DFT results

With r²SCAN, we obtain for Ba3Cu6SiGe2 [C2/m, No. 12] (ordering with C2/m symmetry, 56% of pairs unlike) a volumetric mass density of 6.142 g/cc, a mean NN distance of 2.619 Å, a unit-cell edge length a of 11.54 Å, a lattice parameter b of 12.71 Å, a lattice parameter c of 7.288 Å and an angle between the a and c axes of the conventional cell of 102.2 degrees. Calculations on BaCuGe [P63/mmc] with GGA-PBEsol yield a volumetric mass density of 6.06 g/cc and an electronic density of states at the Fermi level N(EF) of 0.76 per eV per atom. With r2SCAN+U, we obtain for Mn3O5 [C2/c, No. 15] a volumetric mass density of 4.97 g/cc, a decomposition energy (negative if stable) of 45 meV per atom and an electronic density of states at the Fermi level N(EF) of 0.22 per eV per atom. With r2SCAN+rVV10, we obtain for amorphous Sb40Ge25Te35 (remark: a learned potential made the glass) a specific mass of 5.81 g/cc. Calculations on RbBaHgAs [F-43m, No. 216] with HSE yield a volumetric mass density of 6.044 g/cc, a mean NN distance of 3.543 Å, a unit-cell edge length a of 8.181 Å and an average of the 8 shortest interatomic distances from the Rb site of 3.543 Å. Calculations on CaTiVCoCu [Cmcm] with r²SCAN yield a volumetric mass density of 4.45 g/cc, a decomposition energy (negative if stable) of 161 meV per atom, an E_coh of 4.06 eV/atom and an electronic density of states at the Fermi level N(EF) of 0.71 per eV per atom. Calculations on ZnIn2SnO6 [R3, No. 146] with r2SCAN+rVV10 yield a volumetric mass density of 7.09 g/cc, a decomposition energy (negative if stable) of 33 meV per atom and an E_coh of 4.59 eV/atom. Calculations on MgMnFe2C [P4/mmm, No. 123] with r²SCAN yield a volumetric mass density of 5.52 g/cc.